DFT results

Al3AsP2 (space group C222, no. 21)
functional: r²SCAN+SOC
unit cell volume: 511.1 Å³
number of atoms in the cell: 24

Bi23CuAl8O48 (space group P1)
functional: r²SCANh
unit cell volume: 1226 Å³
number of formula units Z: 1

Br2CsISn (space group Amm2, no. 38)
functional: PBE+D3(BJ)
unit cell volume: 425.9 Å³
number of atoms in the cell: 10

epsilon-tantalum mononitride (space group P-62m, no. 189)
functional: PBEsol
unit cell volume (Z = 3): 67.45 Å³
volume per atom: 11.24 Å³

FeSi (space group Pm-3m)
functional: PET-OMAD-S (machine-learned potential)
unit cell volume (2 atoms): 20.41 Å³
volume per atom: 10.20 Å³

AlInO3 (space group R-3, no. 148)
functional: PET-OMAD-S (machine-learned potential)
unit cell volume (hexagonal axes, Z = 6): 316.9 Å³
volume per atom: 10.56 Å³

Au5Ga2Sn2 (space group P-1, no. 2)
functional: r2SCAN
unit cell volume (Z = 1): 181.3 Å³

face-centered cubic rhodium metal
functional: vdW-DF3-opt2
unit cell volume (4 atoms): 55.08 Å³

WAs2 (space group P63/mmc)
functional: PBEsol
unit cell volume: 113.0 Å³
number of atoms in the cell: 6

CeRu2B2 (space group Fddd)
functional: r2SCAN
unit cell volume: 587.2 Å³
number of atoms in the cell: 40

CHf3N2 (space group C2/m, no. 12)
functional: r2SCAN
unit cell volume (Z = 2): 141.8 Å³
volume per atom: 11.82 Å³

HfS7SeSn3 (space group R3m, no. 160)
functional: r2SCAN
unit cell volume (hexagonal axes, 36 atoms): 865.3 Å³

ordered Sn0.125Si0.375Ge0.5 (space group P-43m, no. 215)
functional: PBEsol
unit cell volume: 182.9 Å³
number of atoms in the cell: 8
volume per atom: 22.86 Å³

NiSc (space group Pm-3m, no. 221)
functional: HSE06+D3
unit cell volume: 29.66 Å³
number of formula units Z: 1

GeLi2Te3 (space group Imm2, no. 44)
functional: BLYP
unit cell volume: 395.6 Å³
number of atoms in the cell: 12
volume per atom: 32.96 Å³

Ge2Na5Se5 (space group P-1, no. 2)
functional: r²SCAN+rVV10
unit cell volume: 592.6 Å³
number of formula units Z: 2